Simulation summary

Formula, Symmetry, System, Functional, "Lowest frequency of the zone-centre optic modes and the cell-doubling phonons, calculated with PBEsol [1/cm]"
orthorhombic Ac2 Cs1 Cu1 S1 Se3, Cmcm, element: Cu, GGA-PBEsol, 19